Calculated properties

We ran r²SCAN on cubic Sr2RhTiO6 (Fm-3m) and found that its energy of formation is -2.7 eV per atom.
When La4Si3GeO14 (Pm) (on the lattice of Y4Si3GeO14) is calculated with r²SCAN, the mean distance to the nearest neighbour is 1.743 Å and the mean distance from the La site to its 7 nearest neighbours is 2.397 Å.
When rhombohedral Zr3TiN4 (R-3m) is calculated with r²SCAN, the reflectance (450 nm) is 65 %, the reflectance (550 nm) is 86 %, the reflectance (633 nm) is 92 % and the reflectance (650 nm) is 92 %.
We ran HSE06 on tetragonal Ba2VO4 (I4/mmm) (+3% equibiaxial strain in (100), other strain components zero) (remark: without LO-TO splitting) and found that its top optical phonon is 580 cm⁻¹.